Calculated properties

Ba2CaPt (Pnna) by r2SCAN → average volume per atom 45.3 Å³/atom
BaSr2Cr2O8 (C2) by r2SCAN+U → ΔH_f -2.67 eV atom⁻¹
C32H22As2N4O2 (P-1) by r2SCAN+rVV10 → ΔH_f 0.04 eV atom⁻¹
FrRa2Co2F9 (R3m) by r2SCAN+U → Co 3d electron count per atom (filled states) 7.1, mean energy of the filled cobalt 3d states measured from the valence band edge -2.13 eV, F 2p electron count per atom (filled states) 5.8, mean energy of the filled fluorine 2p states measured from the valence band edge -3.27 eV
PbMnIn2I6 (R3) by r2SCAN+U+rVV10 → Mn–I nearest-neighbor distance 2.89 angstrom, Pb–I nearest-neighbor distance 3.17 angstrom, In–I nearest-neighbor distance 3.46 angstrom
Ac3Ta2N5S2 (I4/mmm) by r2SCAN → hull distance 0.0 meV per atom, cohesive energy 6.57 eV atom⁻¹, density 9.49 g cm⁻³, energy of formation including the spin-orbit interaction -1.866 eV atom⁻¹
Sc2TiIn (Cmcm) by r2SCAN → average Bader volume of Sc 14.0 Å^3, average Bader volume of Ti 22.7 Å^3, average Bader volume of In 36.4 Å^3
zinc occupying Ge or Si lattice sites at the interface of Si0.5Ge0.5 on (110)-oriented silicon, 1.19·10¹⁴ at./cm² by r2SCAN (remark: the alloy is an ordered stand-in) → ΔE_seg (bulk Si → interface) -0.43 eV, segregation energy from bulk Si0.5Ge0.5 0.04 eV, E(impurity in Si0.5Ge0.5) − E(impurity in Si) -0.48 eV
film of Ca2Pt3O8(0001) on HfS2(0001) by r2SCAN+rVV10 → work of separation 0.49 J/m^2, shortest nearest-neighbor distance across the interface 3.06 angstrom, interface dipole Δ -1.76 eV
Al2Se5 (I4/m), (001) biaxial strain, ε = +0.5% by r2SCAN → average volume per atom 25.5 Å³/atom
4H-SiC (P63mc), vacancy–Ti complex (v_Si–Ti_Si) by r2SCAN (remark: Ti_Si–v_Si(0) can rearrange into a lower defect; Ti_Si–v_Si(-1) can rearrange into a lower defect; Ti_Si–v_Si can rearrange into a lower defect) → trap level E_t − E_v (0/−1) 0.70 eV
PbThMo10Re2Se6S10 (P-1) by r2SCAN → κ_L along a at 300 K (BTE, r2SCAN) 1.04 W/(m·K), κ_ph(300 K) parallel to b from the Peierls–Boltzmann equation at the r²SCAN level 1.17 W/(m·K), c-axis lattice thermal conductivity at 300 K from the Boltzmann transport equation with r2SCAN 0.85 W/(m·K), phonon mean free path at 50% cumulative lattice thermal conductivity at 300 K (BTE, r2SCAN) 11.4 nm, isotropic average of the lattice thermal conductivity tensor at 300 K without isotopic disorder (phonon Boltzmann equation, r2SCAN meta-GGA) 1.04 W/(m·K), fractional four-phonon contribution to the inverse lifetime of heat-carrying phonons at 300 K from Boltzmann transport theory at the r2SCAN level 9.8 %
MoxW1−xS2 (x = 0.75)/HfSe2 van der Waals heterostructure by HSE06 with r2SCAN's spin-orbit shift → computed band gap of HfSe2 1.132 eV, computed band gap of Mo0.75W0.25S2 2.064 eV
Sn4SSe3 (Pmmm) by PBEsol → frequency of the lowest Γ-point optical mode (negative values denote imaginary frequencies) -71.45 cm-1
AgTl4AlSe8 (P-42m) by optPBE-vdW (remark: without LO-TO splitting) → ω_max(Γ) 336 cm-1
X1 oxyorthosilicate-type La2SiO5(−101)/Sr(001) interface by r2SCAN+rVV10 (remark: this method failed its lab check) → work of separation 0.76 J/m^2, work of adhesion (capped at twice the metal surface energy) 0.76 J/m^2, contact angle (CA) 36 deg